With DFT-r2SCAN, we obtain for Bi substituting for Si (site 2 of 2) in Ge9Si2C (P3m1) (1 in 6) a unit-cell parameter a of 3.893 angstrom, a c-axis lattice parameter of 19.26 angstrom, an average distance from the dopant site to its 4 nearest neighbors of 2.693 angstrom and a ΔV/V (per-atom volumes) of 2.668 %.